Computed values

DFT (r2SCAN) gives Hf6Rh5Zn (space group Immm) an interband contribution to ε2 at 0.5 eV of 134, an interband contribution to ε2 at 0.75 eV of 56, an interband contribution to ε2 at 1 eV of 32, an interband contribution to ε2 at 1.25 eV of 22, an interband contribution to ε2 at 1.5 eV of 16 and an interband contribution to ε2 at 2 eV of 10.
DFT (r2SCAN) gives Zr4InAlN2 (space group P-6m2) an interband contribution to ε2 at 0.5 eV of 26, an interband contribution to ε2 at 0.75 eV of 23, an interband contribution to ε2 at 1 eV of 29, an interband contribution to ε2 at 1.25 eV of 25, an interband contribution to ε2 at 1.5 eV of 23 and an interband contribution to ε2 at 2 eV of 20.
DFT (r2SCAN) gives ScMgZnSn (space group Pmmm) an interband contribution to ε2 at 0.5 eV of 25, an interband contribution to ε2 at 0.75 eV of 19, an interband contribution to ε2 at 1 eV of 22, an interband contribution to ε2 at 1.25 eV of 22, an interband contribution to ε2 at 1.5 eV of 20 and an interband contribution to ε2 at 2 eV of 27.
DFT (r2SCAN) predicts that La4ScZn5 (space group P4/mmm) has an interband contribution to ε2 at 0.5 eV of 75, an interband contribution to ε2 at 0.75 eV of 47, an interband contribution to ε2 at 1 eV of 34, an interband contribution to ε2 at 1.25 eV of 34, an interband contribution to ε2 at 1.5 eV of 29 and an interband contribution to ε2 at 2 eV of 19.
DFT (r2SCAN) gives La2Pt8Ge (space group Amm2) an interband contribution to ε2 at 0.5 eV of 56, an interband contribution to ε2 at 0.75 eV of 47, an interband contribution to ε2 at 1 eV of 41, an interband contribution to ε2 at 1.25 eV of 39, an interband contribution to ε2 at 1.5 eV of 35 and an interband contribution to ε2 at 2 eV of 23.
DFT (r2SCAN) gives Zr4PN3 (space group P6_3/mmc) an interband contribution to ε2 at 0.5 eV of 85, an interband contribution to ε2 at 0.75 eV of 78, an interband contribution to ε2 at 1 eV of 60, an interband contribution to ε2 at 1.25 eV of 45, an interband contribution to ε2 at 1.5 eV of 30 and an interband contribution to ε2 at 2 eV of 18.
DFT (r2SCAN) predicts that La2Pd6Si (space group R-3m) has an interband contribution to ε2 at 0.5 eV of 58, an interband contribution to ε2 at 0.75 eV of 31, an interband contribution to ε2 at 1 eV of 21, an interband contribution to ε2 at 1.25 eV of 16, an interband contribution to ε2 at 1.5 eV of 15 and an interband contribution to ε2 at 2 eV of 16.
DFT (r2SCAN) predicts that ScNb5 (space group Cmmm) has an interband contribution to ε2 at 3 eV of 16 and an interband contribution to ε2 at 5 eV of 15.
DFT (r2SCAN) predicts that Mn3Co4Ga (space group I4/mmm) has an interband contribution to ε2 at 0.5 eV of 98, an interband contribution to ε2 at 0.75 eV of 51, an interband contribution to ε2 at 1 eV of 29, an interband contribution to ε2 at 1.25 eV of 17 and an interband contribution to ε2 at 1.5 eV of 12.
DFT (r2SCAN) gives Sc6SbP2S3 (space group C2/m) an interband contribution to ε2 at 3 eV of 8.8 and an interband contribution to ε2 at 5 eV of 7.4.
DFT (r2SCAN) gives Hf2MnRh (space group P4/mmm) an interband contribution to ε2 at 0.5 eV of 25, an interband contribution to ε2 at 0.75 eV of 25, an interband contribution to ε2 at 1 eV of 25, an interband contribution to ε2 at 1.25 eV of 21, an interband contribution to ε2 at 1.5 eV of 24 and an interband contribution to ε2 at 2 eV of 22.
DFT (r2SCAN) gives SrIr3Ge2 (space group P6/mmm) an interband contribution to ε2 at 0.5 eV of 34, an interband contribution to ε2 at 0.75 eV of 33, an interband contribution to ε2 at 1 eV of 30, an interband contribution to ε2 at 1.25 eV of 25, an interband contribution to ε2 at 1.5 eV of 16 and an interband contribution to ε2 at 2 eV of 13.
DFT (r2SCAN) gives Ag4SO4 (space group I-42m) an interband contribution to ε2 at 3 eV of 2.1 and an interband contribution to ε2 at 5 eV of 3.2.
DFT (r2SCAN) predicts that Ti2Ni2CuAl5 (space group P4/mbm) has an interband contribution to ε2 at 3 eV of 17 and an interband contribution to ε2 at 5 eV of 9.9.
DFT (r2SCAN) predicts that NiPt3 (space group I4/mmm) has an interband contribution to ε2 at 3 eV of 12 and an interband contribution to ε2 at 5 eV of 4.8.
DFT (r2SCAN) predicts that CuAgIn2 (space group Imm2) has an interband contribution to ε2 at 0.5 eV of 29, an interband contribution to ε2 at 0.75 eV of 50, an interband contribution to ε2 at 1 eV of 43, an interband contribution to ε2 at 1.25 eV of 45, an interband contribution to ε2 at 1.5 eV of 31 and an interband contribution to ε2 at 2 eV of 23.
DFT (r2SCAN) predicts that CaHfNi2 (space group P4/mmm) has an interband contribution to ε2 at 0.5 eV of 45, an interband contribution to ε2 at 0.75 eV of 51, an interband contribution to ε2 at 1 eV of 41, an interband contribution to ε2 at 1.25 eV of 21, an interband contribution to ε2 at 1.5 eV of 13 and an interband contribution to ε2 at 2 eV of 13.
DFT (r2SCAN) gives Ba3In2Ge3 (space group Cmcm) an interband contribution to ε2 at 0.5 eV of 16, an interband contribution to ε2 at 0.75 eV of 14, an interband contribution to ε2 at 1 eV of 15, an interband contribution to ε2 at 1.25 eV of 15, an interband contribution to ε2 at 1.5 eV of 16 and an interband contribution to ε2 at 2 eV of 21.
DFT (r2SCAN) predicts that Ti2N (space group R-3m) has an interband contribution to ε2 at 0.5 eV of 56, an interband contribution to ε2 at 0.75 eV of 51, an interband contribution to ε2 at 1 eV of 28, an interband contribution to ε2 at 1.25 eV of 24, an interband contribution to ε2 at 1.5 eV of 22 and an interband contribution to ε2 at 2 eV of 18.
DFT (r2SCAN) predicts that BaAgZn (space group P6_3/mmc) has an interband contribution to ε2 at 3 eV of 3.1 and an interband contribution to ε2 at 5 eV of 3.4.
DFT (r2SCAN) gives Ca4PtZn3 (space group Pmm2) an interband contribution to ε2 at 3 eV of 4.7 and an interband contribution to ε2 at 5 eV of 3.6.
DFT (r2SCAN) gives BaMg2GeSi (space group I4mm) an interband contribution to ε2 at 3 eV of 19 and an interband contribution to ε2 at 5 eV of 6.9.
DFT (r2SCAN) gives Ti2IrB2 (space group P4/mbm) an interband contribution to ε2 at 0.5 eV of 25, an interband contribution to ε2 at 0.75 eV of 26, an interband contribution to ε2 at 1 eV of 29, an interband contribution to ε2 at 1.25 eV of 31, an interband contribution to ε2 at 1.5 eV of 25 and an interband contribution to ε2 at 2 eV of 21.
DFT (r2SCAN) predicts that Ca3IrZn3 (space group C2/m) has an interband contribution to ε2 at 3 eV of 7.2 and an interband contribution to ε2 at 5 eV of 3.6.